Computed values

| Compound | Symmetry | Case | Theory | Result |
|---|---|---|---|---|
| AgZnCoF6 | Cc | - | r²SCAN+U | stiffness coefficient c11 109 GPa; stiffness coefficient c12 74.1 GPa; stiffness coefficient c13 40.5 GPa; stiffness coefficient c22 107 GPa; stiffness coefficient c23 40.1 GPa; stiffness coefficient c33 46.8 GPa |
| magnesium beryllium telluride MgBe2Te3 | No. 9 | (22-1)-oriented surface | r2SCAN meta-GGA | E_surf 0.49 J/m2 |
| Rb-Cd-Pb compound Rb2CdPb | No. 63 | - | r2SCAN meta-GGA | bulk modulus K 12 GPa |
| Ni3(SeO3)3·H2O | P-1 | - | r²SCAN+U shifted to the HSE06 gap | static index of refraction (electronic only) 1.86; electronic dielectric constant 3.45; real part of the complex refractive index at 589 nm 1.89; static electronic birefringence 0.061; birefringence (λ = 589 nm) 0.065; Abbe's number 34 |